{"compound": "Pd9InGa2", "space_group": "P4/mmm", "method": "DFT-r2SCAN", "Pd-4d N(EF) per eV per Pd atom": 0.81, "In-5s N(EF) per eV per In atom": 0.18, "In-5p N(EF) per eV per In atom": 0.16, "Ga-4s N(EF) per eV per Ga atom": 0.20, "Ga-4p N(EF) per eV per Ga atom": 0.15}
{"compound": "O8Ru3Sr2(110) surface", "space_group": "C2/m", "system": "16.2 Å slab", "method": "HISS", "net magnetic moment μ [μB per atom]": 0.36}
{"compound": "AgIn3Se5", "space_group": "P1", "method": "HSE06 with spin–orbit coupling", "intrinsic thermopower along the most conductive direction at 900 K [uV/K]": -436, "intrinsic Seebeck coefficient along the second most conductive axis at 900 K [uV/K]": -544, "900 K undoped thermopower along the axis of third-highest σ [uV/K]": -643}
{"compound": "As2Bi2Hf3Zr", "space_group": "P3m1", "system": "Si_As center (next to 6 Hf), 1 out of 8", "method": "DFT-PBEsol", "DOS near EF (about ±0.4 eV) [states/eV per atom]": 0.358}